First-principles data

r²SCAN gives tetragonal CoCrMn2 in #123 a relative change in magnetic moment per unit volumetric strain, (dM/M)/(dV/V) of 0.87 and a bulk modulus of 119 GPa.
r²SCAN predicts that hexagonal GeLa2Ni3 in #187 has a relative change in magnetic moment per unit volumetric strain, (dM/M)/(dV/V) of 2.89 and a bulk modulus of 90.2 GPa.